First-principles data

We ran r²SCAN+rVV10 and r²SCAN on P1 S1 Sb1 (P1) (remark: signs depend on the cell's orientation) and found that its e21 coefficient is -0.01 C/m2, its e22 coefficient is -0.20 C/m2, its e23 coefficient is 0.00 C/m2, its e24 coefficient is 0.07 C/m2, its e25 coefficient is 0.17 C/m2 and its e26 coefficient is 0.09 C/m2.
When In2 Mg1 Sc3 (C2/m) is calculated with DFT-r2SCAN, the distance between the nearest scandium and indium atoms is 2.99 Å and the distance between the nearest scandium and magnesium atoms is 3.07 Å.